DFT results

CaCN2 (space group R-3m) by PET-OMAD-S (machine-learned potential) => entropy at 298.15 K 73.40 J/(mol K); vs experiment: standard entropy 81.6 J/(mol K) (F5_1, 298 K)
N2 Pr1 Ti1 (space group Pmmn) by PBEsol, quasi-harmonic to first order, at constant pressure, with the electrons' part, if any => heat capacity at constant pressure at 300 K by PBEsol 82.0 J/(mol K)
ordered Mg0.5Zn0.5O (space group P4/mmm) by PBE => average linear CTE at 300 K 13.43 ×10⁻⁶ K⁻¹, thermodynamic Grüneisen parameter γth at 300 K 1.868, isobaric heat capacity at 300 K 41.96 J/(mol K), entropy at 298.15 K 39.42 J/(mol K)
Al1 Ge1 Re1 (space group I4mm), element: Ge by r2SCAN, harmonic, at constant volume => harmonic vibrational heat capacity at 298 K calculated with r2SCAN 66.9 J/(mol K)
ordered W0.25Mo1.75N3 (space group Cm) by PBEsol, harmonic, at constant volume => constant-volume heat capacity at 298 K (PBEsol, harmonic approximation) 81.0 J/(mol K)
As4 Os2 Re1 Sn3 (space group I4/mmm), element: Sn by a learned potential, harmonic, on a structure that the potential relaxed and DFT didn't => edge ratio ν_high/ν_low of the lowest-lying vibrational band gap predicted by an ML potential (1 for a gapless spectrum) 1, MLIP zero-point energy E_ZPE 31.6 meV per atom, MLIP vibrational entropy S_vib at 298 K 322 J/(mol K), average vibrational frequency of Sn from a machine-learning potential 148 cm-1, √⟨u²⟩ per Cartesian direction for Sn at T = 298 K (machine-learned force field) 0.065 Å
rock-salt ThSe, at: X by PBEsol, harmonic, at constant volume => constant-volume heat capacity at 298 K (PBEsol, harmonic approximation) 47.8 J/(mol K)
B3 K1 O5 (space group C2/c) by a learned potential, harmonic, at constant volume, on a structure that the potential relaxed and DFT didn't => MLIP harmonic CV(298 K) 121.5 J/(mol K); vs experiment: K2B6O10 (phase not stated): heat capacity 261.92 J/(mol K) (single crystal, 298.15 K, from enthalpy measurements)
Ca1 Er1 Ga1 (space group Pnma) by r2SCAN, quasi-harmonic to first order, at constant pressure, with the electrons' part, if any => constant-pressure heat capacity Cp at 300 K computed with the r2SCAN functional 73.5 J/(mol K)
As12 Rh3 Ru1 (space group R-3) by a learned potential, quasi-harmonic to first order, at constant pressure, on a structure that the potential relaxed and DFT didn't => MLIP-predicted specific heat at constant pressure at 300 K 368 J/(mol K)
Nd(OH)3·H2O (space group P21/m) by a learned potential, harmonic, on a structure that the potential relaxed and DFT didn't => edge ratio ν_high/ν_low of the lowest-lying vibrational band gap predicted by an ML potential (1 for a gapless spectrum) 1.08, MLIP zero-point energy E_ZPE 188.5 meV per atom, MLIP vibrational entropy S_vib at 298 K 136 J/(mol K)
As1 Cs1 F6 (space group R-3), temperature: 300 by PET-MAD, anharmonic (SCPH), at 300 K, on a structure that the potential relaxed and DFT didn't => V(300 K) from SCPH with an ML potential 17.60 Å3/atom, MLP-based SCPH phonon entropy Sph at 300 K 224.0 J/(mol K)
Ag1 Ca3 O6 Sb1 (space group R-3c), element: Sb by a learned potential, harmonic, on a structure that the potential relaxed and DFT didn't => edge ratio ν_high/ν_low of the lowest-lying vibrational band gap predicted by an ML potential (1 for a gapless spectrum) 1.01, MLIP zero-point energy E_ZPE 57.4 meV per atom, MLIP vibrational entropy S_vib at 298 K 249 J/(mol K), average vibrational frequency of Sb from a machine-learning potential 245 cm-1, √⟨u²⟩ per Cartesian direction for Sb at T = 298 K (machine-learned force field) 0.059 Å
Te1 Zn1 by PET-OMAD-S (machine-learned potential) => average linear CTE at 300 K 8.317 ×10⁻⁶ K⁻¹, thermodynamic Grüneisen parameter γth at 300 K 0.860, isobaric heat capacity at 300 K 48.36 J/(mol K), entropy at 298.15 K 81.66 J/(mol K); vs experiment: linear thermal expansion coefficient 8.3 10⁻⁶/K, Grüneisen parameter 0.07 (zincblende, low-temperature limit, from thermal expansion), heat capacity 51 J/(mol K) (sphalerite, 298 K), standard entropy 79 J/(mol K) (zincblende, 298 K)
Zr3InN4 (space group Pm-3m) by PBEsol => average linear CTE at 300 K 7.635 ×10⁻⁶ K⁻¹, thermodynamic Grüneisen parameter γth at 300 K 1.835, isobaric heat capacity at 300 K 166.96 J/(mol K), entropy at 298.15 K 172.64 J/(mol K)
Ge1 Hg1 Te4 Tl2 (space group I-42m) by PBEsol, quasi-harmonic to first order, at constant pressure, with the electrons' part, if any => heat capacity at constant pressure at 300 K by PBEsol 204.0 J/(mol K)